First-principles data

Within r²SCAN, trigonal In<sub>2</sub>UO<sub>6</sub>(10-10) surface in P321 is found to have a surface ionisation energy of 6.98 eV.

tetragonal Pd<sub>5</sub>InAs in P4/mmm was studied in r²SCAN, where its bare plasma frequency ω<sub>pl</sub> equals 3.28 eV, its rms Fermi velocity ⟨v_F²⟩^(1/2) equals 6.70 ×10⁵ m/s, its product of electrical resistivity ρ and carrier mean free path λ equals 32.9 ×10⁻¹⁶ Ω m², its ħω_p,min equals 3.09 eV, its max. plasma freq. equals 3.63 eV and its ρ<sub>0λ</sub> along the best axis equals 25.6 ×10⁻¹⁶ Ω m².

rhombohedral Cu<sub>2</sub>SnCl<sub>6</sub> in R3 was studied in r2SCAN+rVV10, where its in-plane (ab) electron effective mass equals 0.46 m_0 and its electron effective mass along the c axis equals 1.1 m_0.

Within r2SCAN shifted to the HSE06 gap, tetragonal RbTl<sub>2</sub>PaF<sub>8</sub> in I-4m2 is found to have an energy at which direct absorption first reaches 1 per micrometre of 4.90 eV, a computed absorption onset relative to the band gap of 0.04 eV, an energy at which direct absorption first reaches 10 per micrometre of 4.91 eV, an α<sub>direct</sub> at λ = 589 nm of 0.00 per μm and an ideal PCE at 0.5 μm absorber thickness (direct transitions only) of 0.0 %.

Within r2SCAN+rVV10, hexagonal NbN(10-10) deposited on Ca<sub>4</sub>As<sub>2</sub>O(001) (remark: this method failed a lab check: work of separation) is found to have a work of separation of 0.90 J/m^2.

Within optB88-vdW, cubic MgRuNiAl(110) surface in F-43m (slab thickness = 4.2 Å) is found to have a density of states within about 0.2 eV of the Fermi energy of 1.272 states/eV per atom.

Pt<sub>Se</sub><sup>×</sup> (site 2 of 3) in trigonal Pt<sub>3</sub>TeS<sub>2</sub>Se<sub>3</sub> in P3m1 (periodic cell with 36 atoms) was studied in optB88-vdW, where its density of states within about 0.4 eV of the Fermi energy equals 0.242 states/eV per atom.

Within r²SCAN, hexagonal Y<sub>8</sub>MnIn<sub>3</sub> in P6<sub>3</sub>mc is found to have an average Bader charge of Y of 1.24 e, an average Bader charge of Mn of -2.68 e and an average Bader charge of In of -2.41 e.

Within r²SCAN, platinum replacing nickel at the NiSi<sub>0.5</sub>Ge<sub>0.5</sub>(10-1)-on-Si<sub>0.5</sub>Ge<sub>0.5</sub>(111) interface (impurity sheet density 1.88×10¹⁴ cm⁻²) (remark: an idealized interface; this method failed its lab check) is found to have an energy at the Si site in bulk Si<sub>0.5</sub>Ge<sub>0.5</sub> relative to the main interface site of 1.74 eV, an interstitial site energy at the interface, referenced to the main interface site of -0.10 eV, a dopant energy on the Ni lattice site in the second NiSi<sub>0.5</sub>Ge<sub>0.5</sub> atomic layer from the interface, relative to the primary interface site of 0.00 eV and an energy at the Ni site in bulk NiSi<sub>0.5</sub>Ge<sub>0.5</sub> relative to the main interface site of 0.26 eV.

Within r²SCAN, monoclinic Mg<sub>8</sub>Pt<sub>2</sub>Ag in C2/m is found to have a g(E<sub>F</sub>) of 0.33 per eV per atom.

O<sub>P</sub> in tetragonal Ga<sub>3</sub>AlP<sub>4</sub> in I-42m was studied in HSE06, where its trap level E<sub>t</sub> − E<sub>v</sub> (+/0) equals 1.49 eV, its trap depth E<sub>c</sub> − E<sub>t</sub> (+/0) equals 0.80 eV, its trap level E<sub>t</sub> − E<sub>v</sub> (0/-) equals 1.60 eV and its trap depth E<sub>c</sub> − E<sub>t</sub> (0/-) equals 0.69 eV.

Within r²SCAN, the (001) surface of Cu16Cd8Si7CSe24S8 in Cm is found to have a γ<sub>surf</sub> of 0.43 J/m^2.